DFT results

According to r2SCAN+rVV10, a-As₀.₀₅Te₀.₅₈Se₀.₃₇ (remark: a learned potential made the glass; its conductivities tend to be high) has a k_min(300 K) in the Cahill-Pohl model of 0.23 W/m-K, a Cahill minimum lattice thermal conductivity κ_min at high temperature of 0.23 W/m-K, a compressional wave velocity of 2.12 km s⁻¹ and a shear wave speed of 1.13 km s⁻¹.
According to r2SCAN+rVV10, Cs2At2Cl5 [C2/m] has a N(E_F) with SOC of 0.25 per eV per atom.
At the r2SCAN and r2SCAN+rVV10 level, orthorhombic Cl4 Ga1 K1 [Pnna, no. 52] shows a highest infrared-active longitudinal optical mode frequency of 397 cm^-1.
At the DFT-r2SCAN level, hexagonal Cu1 Lu1 O2 [P6₃/mmc, no. 194] shows a bulk elastic modulus of 136 GPa.
At the DFT-r2SCAN level, orthorhombic Mg4 Rh1 Y1 [Pmma, no. 51] shows an absorptive part of the interband relative permittivity at 3 eV of 9.8 and an absorptive part of the interband relative permittivity at 5 eV of 4.0.
At the DFT-r2SCAN level, monoclinic Nb6 Ta2 Ti1 [C2/m, no. 12] shows a 400–700 nm absorption cross section per volume of a sphere in water in the small-particle limit of 15 μm²/μm³ and a 700–1350 nm absorption cross section per volume of a sphere in water in the small-particle limit of 3.7 μm²/μm³.
According to DFT-r2SCAN, an orthorhombic Al5 Fe6 Nb1(011) slab [Immm, no. 71] (top layer half a plane of Al, then Fe, Al, Fe and Al) has a work function φ of 3.98 eV.
At the r2SCAN+rVV10 level, Ba2Pt3AuSb4 [P-4m2] shows an electric field gradient V_zz at Ba of -1.52 ×10²¹ V/m², an asymmetry parameter η of the Ba EFG tensor of 0.34, a Ba quadrupolar coupling constant C_Q (absolute value) of 8.65 MHz and a highest Ba NQR frequency of 4.41 MHz.